DFT results

r²SCAN gives rock salt scandium nitride a mean linear thermal expansion at 300 K of 7.9 ppm/K, a mean linear thermal expansion from 300 to 1000 K of 9.4 ppm/K, a fully quasi harmonic thermal expansion at 300 K of 8.2 ppm/K, a mean Gruneisen parameter at 300 K of 1.81, a thermal pressure at 300 K of 5.0 MPa/K and a zero point swelling of 0.75 % of volume. Experimentally, it has a linear thermal expansion coefficient of 8.1 10⁻⁶/K (Debye-Scherrer X-ray diffraction).

r²SCAN predicts that black zinc diphosphide has a mean linear thermal expansion at 300 K of 7.0 ppm/K, a mean linear thermal expansion from 300 to 1000 K of 8.0 ppm/K, a fully quasi harmonic thermal expansion at 300 K of 7.2 ppm/K, a mean Gruneisen parameter at 300 K of 0.86, a thermal pressure at 300 K of 1.5 MPa/K and a zero point swelling of 0.56 % of volume.